Computed values

HSE06 + SOC predicts that valence-band holes in MgCuLaSe3 (space group P2_1/m) has a 900 K Seebeck coefficient when doped to 1e+18 carriers per cubic centimeter of 675 μV/K, a 900 K Seebeck coefficient when doped to 1e+19 carriers per cubic centimeter of 477 μV/K, a 900 K Seebeck coefficient when doped to 1e+20 carriers per cubic centimeter of 281 μV/K and a 900 K Seebeck coefficient when doped to 1e+21 carriers per cubic centimeter of 104 μV/K.

HSE06 + SOC predicts that conduction-band electrons in LaSb3O9 (space group Cmcm) has a 900 K Seebeck coefficient when doped to 1e+18 carriers per cubic centimeter of -508 μV/K, a 900 K Seebeck coefficient when doped to 1e+19 carriers per cubic centimeter of -312 μV/K and a 900 K Seebeck coefficient when doped to 1e+20 carriers per cubic centimeter of -137 μV/K.

r2SCAN + SOC predicts that valence-band holes in TaO2F (space group Imma) has a 900 K Seebeck coefficient when doped to 1e+18 carriers per cubic centimeter of 804 μV/K, a 900 K Seebeck coefficient when doped to 1e+19 carriers per cubic centimeter of 606 μV/K, a 900 K Seebeck coefficient when doped to 1e+20 carriers per cubic centimeter of 407 μV/K and a 900 K Seebeck coefficient when doped to 1e+21 carriers per cubic centimeter of 212 μV/K.

HSE06 + SOC predicts that conduction-band electrons in Bi2Ni4ZrHf2Sb2 (space group I-42m) has a 900 K Seebeck coefficient when doped to 1e+18 carriers per cubic centimeter of -95 μV/K, a 900 K Seebeck coefficient when doped to 1e+19 carriers per cubic centimeter of -383 μV/K, a 900 K Seebeck coefficient when doped to 1e+20 carriers per cubic centimeter of -295 μV/K and a 900 K Seebeck coefficient when doped to 1e+21 carriers per cubic centimeter of -132 μV/K.

HSE06 + SOC predicts that holes in MgGa2TiO6 (space group R3) has a 900 K Seebeck coefficient when doped to 1e+18 carriers per cubic centimeter of 884 μV/K, a 900 K Seebeck coefficient when doped to 1e+19 carriers per cubic centimeter of 686 μV/K, a 900 K Seebeck coefficient when doped to 1e+20 carriers per cubic centimeter of 488 μV/K and a 900 K Seebeck coefficient when doped to 1e+21 carriers per cubic centimeter of 291 μV/K.

HSE06 + SOC predicts that conduction-band electrons in AuYGe (space group P6_3mc) has a 900 K Seebeck coefficient when doped to 1e+18 carriers per cubic centimeter of -14 μV/K, a 900 K Seebeck coefficient when doped to 1e+19 carriers per cubic centimeter of -16 μV/K, a 900 K Seebeck coefficient when doped to 1e+20 carriers per cubic centimeter of -27 μV/K and a 900 K Seebeck coefficient when doped to 1e+21 carriers per cubic centimeter of -83 μV/K.

HSE06 + SOC predicts that conduction-band electrons in FeSi-type AlPt has a 900 K Seebeck coefficient when doped to 1e+18 carriers per cubic centimeter of 38 μV/K, a 900 K Seebeck coefficient when doped to 1e+19 carriers per cubic centimeter of 38 μV/K, a 900 K Seebeck coefficient when doped to 1e+20 carriers per cubic centimeter of 36 μV/K and a 900 K Seebeck coefficient when doped to 1e+21 carriers per cubic centimeter of 6 μV/K.

r2SCAN + SOC predicts that holes in BaHCl (space group P4/nmm) has a 900 K Seebeck coefficient when doped to 1e+18 carriers per cubic centimeter of 796 μV/K, a 900 K Seebeck coefficient when doped to 1e+19 carriers per cubic centimeter of 598 μV/K, a 900 K Seebeck coefficient when doped to 1e+20 carriers per cubic centimeter of 400 μV/K and a 900 K Seebeck coefficient when doped to 1e+21 carriers per cubic centimeter of 206 μV/K.

HSE06 + SOC predicts that conduction-band electrons in CrB-type NbB has a 900 K Seebeck coefficient when doped to 1e+18 carriers per cubic centimeter of -29 μV/K, a 900 K Seebeck coefficient when doped to 1e+19 carriers per cubic centimeter of -29 μV/K, a 900 K Seebeck coefficient when doped to 1e+20 carriers per cubic centimeter of -28 μV/K and a 900 K Seebeck coefficient when doped to 1e+21 carriers per cubic centimeter of -26 μV/K.

r2SCAN + SOC predicts that conduction-band electrons in AgLaBaSe3 (space group Cmcm) has a 900 K Seebeck coefficient when doped to 1e+18 carriers per cubic centimeter of -615 μV/K, a 900 K Seebeck coefficient when doped to 1e+19 carriers per cubic centimeter of -417 μV/K, a 900 K Seebeck coefficient when doped to 1e+20 carriers per cubic centimeter of -226 μV/K and a 900 K Seebeck coefficient when doped to 1e+21 carriers per cubic centimeter of -72 μV/K.

HSE06 + SOC gives electrons in ε-VO(PO4) (space group Cc) a 900 K Seebeck coefficient when doped to 1e+18 carriers per cubic centimeter of -809 μV/K, a 900 K Seebeck coefficient when doped to 1e+19 carriers per cubic centimeter of -610 μV/K, a 900 K Seebeck coefficient when doped to 1e+20 carriers per cubic centimeter of -412 μV/K and a 900 K Seebeck coefficient when doped to 1e+21 carriers per cubic centimeter of -217 μV/K.

r2SCAN + SOC gives conduction-band electrons in VCu3Te2Se2 (space group Cmm2) (remark: The undoped crystal's own electrons and holes change the coefficient by 10 μV/K or more up to 10¹⁸ per cm³ at 600 K and up to 10²⁰ at 900 K, and the second set's often at heavier doping and lower temperature too. Those values, of which some even have their sign reversed, hang on the gap, and on giving electrons and holes the same relaxation time. r2SCAN usually makes a gap too narrow) a 900 K Seebeck coefficient when doped to 1e+18 carriers per cubic centimeter of 270 μV/K, a 900 K Seebeck coefficient when doped to 1e+19 carriers per cubic centimeter of -46 μV/K, a 900 K Seebeck coefficient when doped to 1e+20 carriers per cubic centimeter of -424 μV/K and a 900 K Seebeck coefficient when doped to 1e+21 carriers per cubic centimeter of -248 μV/K.